First-principles data

Task: estimate the PET-OMat-S (machine-learned potential) result for Mo₄Cr [P1̄, triclinic].
Answer: volume of the conventional unit cell (5 atoms) 75.02 Å³

Task: estimate the DFT (PBEsol) result for Cs₆YSc₂As₃Se₃ [P6̄2m, hexagonal].
Answer: volume of the conventional unit cell 600.7 Å³ and number of formula units Z 1

Task: estimate the MACE-MPA-0 (machine-learned potential) result for Tl₃SbS₃ [R3m, rhombohedral].
Answer: volume of the conventional unit cell (hexagonal axes, 21 atoms) 635.3 Å³ and volume per atom 30.25 Å³

Q: What does r²SCAN+U give for BaCaFe4O7 [Cc]?
A: The volume of the conventional unit cell (52 atoms) is 730.1 Å³.

Q: What does HSE06 hybrid DFT give for Pb₂CaSbBr₂Cl [P4/mmm, tetragonal]?
A: The volume of the conventional unit cell (7 atoms) is 240.6 Å³.

Q: What does r²SCAN+rVV10 give for Y₂SnSbTe₂ [P4̄m2, tetragonal]?
A: The volume of the conventional unit cell (Z = 1) is 166.9 Å³.

Task: estimate the MACE-MPA-0+D3(BJ) (machine-learned potential) result for LiCu₃O₂ [P2, monoclinic].
Answer: volume of the conventional unit cell (Z = 2) 150.2 Å³

Q: What does DFT (PBEsol) give for PdNiGe₂ [Pmn2₁, orthorhombic]?
A: The volume of the conventional unit cell is 117.8 Å³ and the number of atoms in the cell is 8.

Q: What does PET-OMat-S (machine-learned potential) give for NiSn₂ [Pnma, orthorhombic]?
A: The volume of the conventional unit cell is 247.5 Å³, the number of formula units Z is 4 and the volume per atom is 20.62 Å³.

Task: estimate the SevenNet-0+D3(BJ) (machine-learned potential) result for In₃Al₂As₂Sb₃ [R3m, rhombohedral].
Answer: volume of the conventional unit cell (hexagonal axes) 888.1 Å³ and number of formula units Z 3

Q: What does DFT (PBEsol) give for GaTaO₄ (gallium tantalate) [I4₁md, tetragonal]?
A: The volume of the conventional unit cell is 260.8 Å³, the number of formula units Z is 4 and the volume per atom is 10.86 Å³.

Task: estimate the HSEsol result for CdRh₂ [Fd3̄m, cubic].
Answer: volume of the conventional unit cell (Z = 8) 374.7 Å³